{"compound": "Ti5Nb3", "space_group": "P4/mmm, No. 123", "method": "PBEsol+DMFT", "Sommerfeld constant [mJ/(mol K²)]": 42.272}
{"compound": "Sr2IrO3", "system": "thin film exposing the (100) face, about 7 Å thick (on the ordered crystal's own axes), with Cu for the outermost Ir", "method": "PBEsol+DMFT", "remark": "doubtful: the result may have an error that comes from the set-up or the analysis", "Sommerfeld constant [mJ/(mol K²)]": 4.170}
{"compound": "Pd3Si", "space_group": "Pm-3m, No. 221", "method": "PBEsol+DMFT", "Sommerfeld constant [mJ/(mol K²)]": 1.560}
{"compound": "L10 CoPt", "system": "+2% uniaxial strain along [001]", "method": "PBEsol+DMFT", "Sommerfeld constant [mJ/(mol K²)]": 47.04}